Pb(111) on a PtS$_{2}$(0001) substrate was studied in r²SCAN+rVV10 (remark: this method failed a lab check: work of separation), where its work of separation W$_{sep}$ equals 0.652 J/m^2.

La$_{2}$BiO$_{2}$(103) on a LaH$_{2}$(110) substrate was studied in r²SCAN+rVV10, where its work of separation W$_{sep}$ equals 1.11 J/m^2, its minimum distance across the interface d$_{min}$ equals 2.31 Å and its contact potential difference V$_{CPD}$ equals 1.73 eV.